Simulation summary

Crystal	Space group	Functional	Result
BGaSb2	#160	PBE	volume of the unit cell (hexagonal axes, 12 atoms) 287.3 Å³; volume per atom 23.94 Å³
AsCd4ClSe2	#31	r2SCAN	volume of the unit cell (Z = 2) 466.4 Å³; volume per atom 29.15 Å³